DFT results

* CuW on amorphous Al2O3: r2SCAN with HSE06 band edges (remark: a learned potential made the glass; doubtful) p-SBH 4.356 eV
* crystalline Ir3Ag on amorphous ZrO2, with 7 O/nm² at the interface: r2SCAN with HSE06 band edges (remark: a learned potential made the glass; doubtful) p-SBH 2.038 eV
* amorphous Ga0.8Sc0.2O1.09N0.27 on a GaN substrate: r2SCAN with hybrid band edges (remark: a learned potential made the glass) valence-edge offset (barrier for holes) 0.408 eV
* amorphous B0.6Ge0.4O1.7 on a GaN substrate: r2SCAN with hybrid band edges (remark: a learned potential made the glass) valence-edge offset (barrier for holes) 2.598 eV
* NiPt on amorphous HfO2: r2SCAN with HSE06 band edges (remark: a learned potential made the glass; doubtful) p-SBH 3.054 eV
* amorphous Y0.7La0.3O0.91N0.39 on a GaN substrate: r2SCAN with hybrid band edges (remark: a learned potential made the glass) valence-edge offset (barrier for holes) -0.47 eV
* Co3Ru on amorphous ZrO2: r2SCAN with HSE06 band edges (remark: a learned potential made the glass; doubtful) p-SBH 3.40 eV
* Y3Au on amorphous ZrO2: r2SCAN with HSE06 band edges (remark: a learned potential made the glass; doubtful) p-SBH 4.31 eV
* crystalline Pt3Hf on amorphous HfO2, with 7 O/nm² at the interface: r2SCAN with HSE06 band edges (remark: a learned potential made the glass; doubtful) p-SBH 2.633 eV
* amorphous Si0.6In0.4O1.8 on a 4H-SiC substrate: r2SCAN with hybrid band edges (remark: a learned potential made the glass) valence-edge offset (barrier for holes) 3.191 eV
* FeZn on amorphous ZrO2: r2SCAN with HSE06 band edges (remark: a learned potential made the glass; doubtful) p-SBH 4.072 eV
* crystalline Ta3Zr on amorphous ZrO2 with 4.5 O/nm² between them: r2SCAN with HSE06 band edges (remark: a learned potential made the glass; doubtful) p-SBH 4.202 eV
* TiC(100) contact on BiSe2(10-1): r2SCAN+rVV10 with HSE06 band edges (remark: this method failed a lab check: a barrier's change between two metals on one substrate) p-SBH 1.04 eV
* Hf3Sb on amorphous HfO2: r2SCAN with HSE06 band edges (remark: a learned potential made the glass; doubtful) p-SBH 4.458 eV
* crystalline W on amorphous ZrO2 with 7 O/nm² between them: r2SCAN with HSE06 band edges (remark: a learned potential made the glass; doubtful) p-SBH 3.981 eV
* crystalline Hf3TiC4 on amorphous Al2O3, with 7 O/nm² at the interface: r2SCAN with HSE06 band edges (remark: a learned potential made the glass; doubtful) p-SBH 3.952 eV